| Formula | Method | r2SCAN Sommerfeld coefficient [mJ/(mol K²)] |
|---|---|---|
| Heusler AlZrCu2 | r2SCAN with the coupling to phonons | 3.96 |